Within r2SCAN + SOC, MnRh2Ir (space group P4/mmm) is found to have an orbital moment of Mn for c-axis magnetisation of 0.049 μ_B, an orbital moment of Ir for c-axis magnetisation of -0.062 μ_B and a local orbital moment on Ir for spin quantisation along the a axis of -0.019 μ_B.